DFT results

MgFe$_4$O$_5$ (P$\bar{1}$) / r2SCAN+U / calculated bandgap 1.7 eV
K$_4$HgBr$_6$ (P4/mnc) / r2SCAN+rVV10 / calculated bandgap 2.5 eV
C$_7$H$_8$N$_2$O$_3$ (Pnma) / HSE06 hybrid DFT / calculated bandgap 2.3 eV
BaZnAsF (P4/nmm), on the lattice of SrZnAsF / HSE06 hybrid DFT / calculated bandgap 1.0 eV
GaSi5 (P-6m2) / r2SCAN meta-GGA / calculated bandgap 0.0 eV
Cs$_3$MnO$_4$ (I$\bar{4}$2m), on the lattice of Cs3ReO4 / r2SCAN0 / calculated bandgap 4.8 eV
InClBr$_2$ (P1) / HSE06+D3 / calculated bandgap 4.1 eV
CsSrScF$_6$ (Imma) / HSE06 hybrid DFT / calculated bandgap 8.4 eV